We ran r2SCAN meta-GGA on Sc4FeGa12 (space group No. 229) and found that its real part of the dielectric constant at a wavelength of 633 nm is -3.6 and its imaginary part of the dielectric constant at a wavelength of 633 nm is 23.
We ran r2SCAN meta-GGA on the (11-20) surface of BaYZn2Ge2 (space group No. 164) (8.5 Å thick layer) and found that its density of states within about 0.2 eV of the Fermi energy is 0.665 states/eV per atom.
When the Al2O3(01−12) (corundum structure)–Bi(0001) interface is calculated with r²SCAN+rVV10 (remark: this method failed a lab check: a work of adhesion's change between two substrates), the work of interfacial separation per unit area is 0.39 J/m², the effective work of adhesion min(W_sep, 2γ_metal) is 0.39 J/m² and the equilibrium wetting angle θeq is 76 degrees.
When SrZrO3(110) [Pm-3m]/Li2O(111) [Fm-3m] is calculated with r²SCAN+rVV10 with HSE06 band edges, the VBM of SrZrO3 relative to Li2O is -0.686 eV and the CBM of SrZrO3 relative to Li2O is -2.50 eV.
When AgMgInF6 (space group P42nm) is calculated with r2SCAN meta-GGA, the ΔEf is -2.75 eV per atom.
We ran r2SCAN meta-GGA on Sc3PdN (space group No. 63) and found that its mean atoms-in-molecules (AIM) basin volume for Sc is 12.1 Å^3, its mean atoms-in-molecules (AIM) basin volume for Pd is 31.8 Å^3 and its mean atoms-in-molecules (AIM) basin volume for N is 15.1 Å^3.
We ran optB88-vdW on the (100) surface of TaFe2Pt (space group No. 119) (3.7 Å thick layer) and found that its work function is 4.21 eV.
We ran r2SCAN meta-GGA on Ni5Pd (space group No. 65) and found that its free-carrier plasma energy without interband screening is 6.91 eV, its lowest principal unscreened plasma frequency is 6.77 eV, its quasi-static Q_LSPR (−ε1/ε2) at 633 nm is 0.79, its solar absorptance of an opaque sample is 25 %, its luminous transmittance of a 10 nm thick film is 20 % and its width of the photon-energy range with hyperbolic dispersion is 0.00 eV.
When PdAu8Al6 (space group No. 148) is calculated with r2SCAN meta-GGA, the D(EF) is 0.30 per eV per atom.
When K2Cu3Ge5O14 (space group No. 2) is calculated with r²SCAN+U (remark: without scattering by spins), the lattice thermal conductivity along the a axis at room temperature from the Boltzmann transport equation with r2SCAN+U is 1.92 W/mK, the r2SCAN+U phonon thermal conductivity in the b direction at room temperature from the Boltzmann transport equation is 2.08 W/mK, the c-axis lattice thermal conductivity at room temperature from the Boltzmann transport equation with r2SCAN+U is 2.14 W/mK, the maximum directional κL at room temperature from the r2SCAN+U phonon Boltzmann transport equation is 3.16 W/mK and the average κL at room temperature without isotope scattering (r2SCAN+U, phonon BTE) is 2.30 W/mK.
When BaV6Se8 (space group No. 148) is calculated with r2SCAN meta-GGA, the largest sphere-integrated spin magnetisation is 1.77 μB.
We ran r²SCAN+rVV10 on Sr2AgSb (space group Amm2) and found that its ΔEf is -0.79 eV per atom.
We ran r2SCAN meta-GGA on YHf3Ru4 (space group No. 166) and found that its λ_dip (reflectance) is 450 nm and its dip reflectivity R_dip is 42 %.
We ran r2SCAN meta-GGA on Nb2CS MAX phase (space group No. 194) and found that its V/N is 13.8 Å³ per atom.
When Sr2LaPtO6 (space group No. 14) is calculated with r2SCAN meta-GGA, the D(EF) is 0.36 per eV per atom.
We ran r2SCAN meta-GGA on L10 CrPt (space group P4/mmm) and found that its largest sphere-integrated spin magnetisation is 3.06 μB. As measured, CrPt (CuAuI type, P4/mmm) has an ordered moment of 2.24 μB (for Cr, 300 K, atomically ordered).
When Ag5InF8 (space group No. 12) is calculated with r2SCAN meta-GGA, the bulk-to-shear modulus ratio is 6.49, the compressional wave velocity is 3.04 km s⁻¹, the S-wave velocity VS is 1.09 km s⁻¹, the average acoustic velocity is 1.23 km s⁻¹, the ΘD is 147 K and the κ_min is 0.46 W/mK.
When Sc3RhCo2 (space group No. 123) is calculated with DFT (PBEsol), the density of states within about 0.4 eV of the Fermi energy is 0.495 states/eV per atom.
We ran r²SCAN+rVV10 on LiSrPuSe3 (space group No. 11) and found that its hole effective density of states (Nv) at room temperature is 2.2e+19 cm^-3, its VB1–VB2 splitting in the spin channel of the VBM is 0.31 eV and its energy separation between the spin-up and spin-down valence-band maxima is 1.21 eV.
We ran r2SCAN meta-GGA on BaZrSnO5 (space group No. 166) and found that its ΔEf is -2.90 eV per atom.
When LiVO2 (space group No. 12) is calculated with r²SCAN+U and HSE06, the position of the strongest infrared absorption band is 428 1/cm, the highest infrared intensity among the vibrational modes is 1160 km/mol, the total intensity of the IR-active modes is 2979 km/mol and the highest polar LO phonon frequency is 718 1/cm.
We ran r2SCAN meta-GGA on LaRh3Si2 (space group No. 74) and found that its B0 is 176 GPa.
We ran HSE06 + SOC on conduction-band electrons in TaNbO5 (space group No. 9) and found that its (PF/τ)_max (300 K) is 6.6 ×10¹⁰ W/(m K² s), its (PF/τ)_max (600 K) is 16 ×10¹⁰ W/(m K² s) and its (PF/τ)_max (900 K) is 22 ×10¹⁰ W/(m K² s).
When RbNpCl6 (space group No. 163) is calculated with r²SCAN+rVV10, the magnitude of ms(Np) with SOC is 1.92 μB.